{"formula": "VNbS4", "sg": "#6", "xc": "LDA", "magnetic moment per formula unit [μB]": 0.01}
{"formula": "PtAsP", "sg": "P213", "xc": "r2SCAN", "total spin moment [μB/formula unit]": 0.00}
{"formula": "Cu2FeMo2O8", "sg": "#2", "xc": "r2SCAN", "magnetic moment [μB per formula unit]": 0.00}
{"formula": "Ta4O5", "sg": "#65", "xc": "r2SCAN+rVV10", "magnetic moment [μB/formula unit]": 0.00}
{"formula": "Mn2CoPt2Fe3", "sg": "Amm2", "xc": "PBEsol", "remark": "another spin order may be lower", "magnetic moment [μB per formula unit]": 17.68}
{"formula": "CePt2B", "sg": "#180", "xc": "r2SCAN", "remark": "the magnetic order is undecided", "net moment per formula unit [μB]": 1.0}
{"formula": "CrBrI2", "sg": "#63", "xc": "N12-SX", "remark": "not the ground state", "net moment per formula unit [μB]": 3.0}
{"formula": "Mn3CdO4", "sg": "#47", "xc": "r2SCAN+rVV10", "remark": "not the ground state", "magnetic moment [μB/formula unit]": 15.00}
{"formula": "Zn2P2S6", "sg": "P-1", "xc": "r2SCAN+rVV10", "net moment per formula unit [μB]": 0.00}
{"formula": "NaCl-type LaS", "xc": "PBE", "total spin moment [μB/formula unit]": 0.00}
{"formula": "ThP2O7", "sg": "#63", "xc": "r2SCAN", "net magnetic moment [μB per formula unit]": 0.00}
{"formula": "SrZr2N3", "sg": "#194", "xc": "r2SCAN", "total magnetic moment per formula unit [μB]": 0.00}
{"formula": "CaCdPb", "sg": "#189", "xc": "r2SCAN", "net magnetic moment [μB per formula unit]": 0.00}
{"formula": "CdAlGeAs3", "sg": "#17", "xc": "r2SCAN+rVV10", "magnetic moment [μB per formula unit]": 0.00}
{"formula": "Li2MnGeBr6", "sg": "#146", "xc": "r2SCAN+U+rVV10", "total spin moment [μB per formula unit]": 0.00}
{"formula": "CsGa2", "sg": "#11", "xc": "r2SCAN+rVV10", "total magnetic moment [μB per formula unit]": 0.00}
{"formula": "Ba3ZnNi2O6", "sg": "C2", "xc": "r2SCAN", "remark": "another spin order may be lower", "magnetic moment [μB/formula unit]": 4.00}
{"formula": "C12H16Br2MnN8", "sg": "C2/c", "xc": "r2SCAN+rVV10", "net magnetic moment [μB/formula unit]": 5.00}
{"formula": "CaRuSb2Te6", "sg": "#10", "xc": "r2SCAN", "net moment [μB/formula unit]": 0.00}
{"formula": "Sc3Hf3MnTe2", "sg": "#189", "xc": "HSE06", "total spin moment [μB per formula unit]": 2.60}
{"formula": "SrCaIrO4", "sg": "I4mm", "xc": "RPBE", "net magnetic moment [μB per formula unit]": 0.44}
{"formula": "AlVO4", "sg": "#13", "xc": "r2SCAN", "magnetic moment per formula unit [μB]": 0.00}
{"formula": "AgHgAsS3", "sg": "#9", "xc": "r2SCAN+rVV10", "total spin moment per formula unit [μB]": 0.00}
{"formula": "Sc6Ta3C6S2Br", "sg": "#194", "xc": "r2SCAN", "magnetic moment [μB per formula unit]": 0.00}